Calculated properties

At the r²SCAN with HSE06 band edges level, Li on Mg's site in Mg6SnO8 in Fm-3m (remark: further charges may be stable; The perfect crystal gains by a distortion that a defect or a carrier set off in another calculation, so it is probably unstable at 0 K, and these numbers are for the undistorted form) shows an emission bandwidth at 300 K for electron capture by a center of charge 0 of 0.72 eV.

According to r²SCAN with HSE06 band edges, a C-on-O substitution (C(O)) in γ-TaON (4i Wyckoff site with reduced coordinates (0.36, 0, 0.79)) (remark: further charges may be stable) has a luminescence band width at 300 K for capture of a hole by the defect with charge -2 of 0.54 eV.

At the r²SCAN with HSE06 band edges level, a Cl-on-O substitution (Cl(O)) in Ta9VO25 in #82 (8g (0.06, 0.43, 0.49)) shows a luminescence band width at 300 K for capture of a hole by the defect with charge 0 of 0.72 eV.

According to HSE06 hybrid DFT, Ta on Zr's site in monoclinic ZrO2 in P21/c (remark: further charges may be stable) has a luminescence band width at 300 K for capture of a hole by the defect with charge 0 of 0.64 eV.